- Sc4Sb2AsTe (Cmmm), keeping the Sc4Bi2AsTe lattice: PBEsol wavenumber of the lowest-lying optical phonon at the Brillouin zone centre (negative if imaginary) 71.92 1/cm